First-principles data

crystal; symmetry; case; method; remark; surface energy [J/m2]
CuAl3; P4/mmm; (101) surface; DFT (r2SCAN); -; 1.10
(110) MnPd4Cu4 surface; I4/mmm; film 11.1 angstroms in thickness; HISS; doubtful: it includes the strain energy of another functional's geometry; 1.38
Ge2SiS4; P21/c; (110) surface, ending in GeS over S; r2SCAN+rVV10; -; 0.17
(0001) PtSnS3 surface; R3m; -; r2SCAN+rVV10; -; 0.17